DFT results

Calculations on AgPdNbO$_4$ (space group Imm2) with DFT (r2SCAN) yield a total spin moment of 0.00 μB/formula unit.